| Formula | Symmetry | Case | Functional | Result |
|---|---|---|---|---|
| YCBr | C2/m, monoclinic | wavelength: 633, thickness: 10 | GGA-PBEsol | difference in %R between polarizations (λ = 633 nm) 76 points |
| Sr14C38P7 | P-3, trigonal | wavelength: 633, thickness: 10 | r2SCAN+rVV10 | difference in %R between polarizations (λ = 633 nm) 9 points |
| Ca7NiGe | P-6m2 | wavelength: 633, thickness: 10 | GGA-PBEsol | difference in %R between polarizations (λ = 633 nm) 9 points; ⟨σ_abs⟩/V over the 400–700 nm band for a small sphere in H₂O 66.5 μm² per μm³; ⟨σ_abs⟩/V over the 700–1350 nm band for a small sphere in H₂O 8.0 μm² per μm³; mean interband contribution to Im ε between 800 and 2500 nm 18.1 |
| Y3AsS2 | Immm, orthorhombic | wavelength: 633, thickness: 200 | GGA-PBEsol | difference in %R between polarizations (λ = 633 nm) 5 points |
| CaMoO3 | Pnma, orthorhombic | wavelength: 633, thickness: 10 | GGA-PBEsol | difference in %R between polarizations (λ = 633 nm) 9 points; ⟨σ_abs⟩/V over the 400–700 nm band for a small sphere in H₂O 28.4 μm² per μm³; ⟨σ_abs⟩/V over the 700–1350 nm band for a small sphere in H₂O 19.8 μm² per μm³; mean interband contribution to Im ε between 800 and 2500 nm 8.6 |
| Li3Cu2P2 | P-4m2, tetragonal | wavelength: 633, thickness: 10 | GGA-PBEsol | difference in %R between polarizations (λ = 633 nm) 1 points; a* − b* 22 |
| Sn2NbS2 | R3m, rhombohedral | wavelength: 633, thickness: 10 | r²SCAN | difference in %R between polarizations (λ = 633 nm) 17 points |